Simulation summary

Y2Ru (space group Pnma), (201) slab by r2SCAN (remark: perhaps lowered by a distortion) -> E_surf 0.93 J/m²
Be3AlPSe3 (space group Pmc21), (100) surface by r2SCAN -> E_surf 0.43 J/m²
LiSr2ReO6 (space group I4/m), (112) surface by r2SCAN+rVV10 -> E_surf 0.92 J/m²
Ag2HgSnTe4 (space group I-4), (105) slab by r2SCAN+rVV10 (remark: perhaps lowered by a distortion) -> E_surf 0.40 J/m²
Pr5GeSi2 (space group I4/mcm), (110) slab, half a plane of Pr2Ge2 termination above 2 Pr by r2SCAN -> E_surf 1.13 J/m²
BaAu2As4 (space group Fddd), (001) surface by r2SCAN (remark: may be polar) -> E_surf 0.64 J/m²
GaGeP (space group P3m1), (01-12) surface by r2SCAN (remark: may be polar) -> E_surf 1.08 J/m²
Rb2CuCl2Br2 (space group Cmce), (110) slab, t_film = 9.8 Å by PET-OMat-S (machine-learned potential) -> E_surf 0.11 J/m²